DFT results

ditungsten nitride (10-10) surface (space group No. 194) by r²SCAN => surface energy 3.04 J/m²
Co3RhSn3Ge3Te6 (space group R-3), (01-12) surface, no spin by r²SCAN (remark: may be polar) => surface energy 0.86 J/m²
In2N3Zr5 (01-15) surface (space group No. 166) by r²SCAN => surface energy 1.54 J/m²
Fe2MoAl (space group Fm-3m), (111) surface by r²SCAN => surface energy 2.65 J/m²
RhSZr3 (021) surface (space group No. 63) by r²SCAN => surface energy 1.70 J/m²
IrOSc3 (10-10) surface (space group No. 167), 3.5 Å thick film by r2SCAN+D3(BJ)-ATM (remark: doubtful: it includes the strain energy of another functional's geometry) => surface energy 1.48 J/m²
Bi2CuS5Sn (100) surface (space group No. 36), terminated by Bi2CuS5Sn over Bi2CuS5Sn by r²SCAN => surface energy 0.31 J/m²
antimony(III) telluride (20-1) surface (space group No. 12), terminated by Te over Sb by r2SCAN+rVV10 => surface energy 0.24 J/m²
Cu2CdGeSSe3 (space group Cm), (010) surface, 12.0 Å film by AM05 (remark: doubtful: it includes the strain energy of another functional's geometry) => surface energy 0.54 J/m²
C4V3Zr (11-20) surface (space group No. 166), 4.5 Å thick film by PET-MAD-S 1.6 (machine-learned potential) => surface energy 3.39 J/m²
Al2CuNiRu (110) surface (space group No. 107), 6.3 Å thick film by AM05 (remark: doubtful: it includes the strain energy of another functional's geometry) => surface energy 2.28 J/m²
CoNiSi4 (001) surface (space group No. 123), terminated by half a layer of Ni over 2 Si by r²SCAN => surface energy 2.21 J/m²
AlCo3Zr2 (11-21) surface (space group No. 194) by r²SCAN => surface energy 2.27 J/m²
CsHSO4 (space group P21/c), (001) surface, ending in H over O by r²SCAN => surface energy 0.13 J/m²
Co4Ga3Sn (01-18) surface (space group No. 166) by r²SCAN => surface energy 1.29 J/m²
GeLa2S (105) surface (space group No. 141) by r²SCAN => surface energy 0.86 J/m²
BeLa2O6Si (211) surface (space group No. 225) by r²SCAN => surface energy 0.97 J/m²
D019 Co3Pt (space group P63/mmc), (0001) surface by r²SCAN => surface energy 2.10 J/m²
CSiZr3 (010) surface (space group No. 63) by r²SCAN => surface energy 1.97 J/m²
BiTi6Tl (221) surface (space group No. 200) by r²SCAN => surface energy 1.65 J/m²
Nb3Te (space group Pm-3n), (110) surface by r²SCAN => surface energy 1.59 J/m²
Nb5Pt4Cu (space group P4/mmm), (110) surface, 7.9 Å film by HSE06 (remark: doubtful: it includes the strain energy of another functional's geometry) => surface energy 2.54 J/m²
Zr2FeNi6 (space group C2/m), (011) surface by r²SCAN => surface energy 2.41 J/m²
Ba2InSe5Y (010) surface (space group No. 36) by r²SCAN => surface energy 0.39 J/m²